Calculations on MgCoO2 (P4/mmm) with DFT (PBEsol) yield a unit-cell volume of 38.15 Å³, a number of atoms in the cell of 4 and a volume per atom of 9.539 Å³.

With r2SCAN meta-GGA, we obtain for Mg5CdZn2O8 (P4/mmm) a unit cell volume of 160.8 Å³ and a number of formula units Z of 1.

Calculations on YPd5P (P4/mmm) with DFT (PBEsol) yield a unit cell volume (Z = 1) of 110.7 Å³.

Calculations on Ni3AlC (Pm-3m) with r2SCAN meta-GGA yield a cell volume V (5 atoms) of 52.20 Å³.

Calculations on Be2Ge2P3As (C2) with DFT (PBEsol) yield a unit cell volume of 284.8 Å³ and a number of formula units Z of 2.

Calculations on Mg6AgGa2 (P-62m) with DFT-LDA yield a volume of the conventional unit cell (Z = 1) of 174.1 Å³ and a volume per atom of 19.35 Å³.

With PET-OMat-S (machine-learned potential), we obtain for Pd2Ge3 (P6_3/mmc) a volume of the unit cell (10 atoms) of 182.5 Å³.

Calculations on ScGe2 (Cmcm) with r2SCAN meta-GGA yield a unit cell volume of 220.8 Å³ and a number of formula units Z of 4.

With HSE06 hybrid DFT, we obtain for Ge2Si (P-3m1) a unit cell volume (6 atoms) of 131.5 Å³ and a volume per atom of 21.92 Å³.

Calculations on SrInPuCl6 (P-31c) with r2SCAN+rVV10 yield a unit cell volume (18 atoms) of 592.7 Å³ and a volume per atom of 32.93 Å³.

Calculations on EuDyRh2As4 (Immm) with PBE+U yield a conventional cell volume of 641.6 Å³ and a number of atoms in the cell of 32.

With PET-MAD (a learned potential that was trained on r2SCAN), at its own relaxed structure and not DFT's, we obtain for zincblende AlSb a cell volume (8 atoms) of 236.6 Å³.

With DFT (PBEsol), we obtain for Mn2AlB2 MAB phase a unit cell volume (10 atoms) of 88.28 Å³.

Calculations on ordered Li3Ba2Ta0.5Nb0.5N4 (C2) with PET-OMAD-S (machine-learned potential) yield a volume of the conventional unit cell (40 atoms) of 602.7 Å³.

With r2SCAN+D4, we obtain for ordered Ta0.4Nb0.6Te2 (P-3m1) a unit-cell volume (15 atoms) of 415.1 Å³ and a volume per atom of 27.67 Å³.

With MACE-MPA-0 (machine-learned potential), we obtain for LiTiRhSn (F-43m) a volume of the conventional unit cell (Z = 4) of 247.5 Å³ and a volume per atom of 15.47 Å³.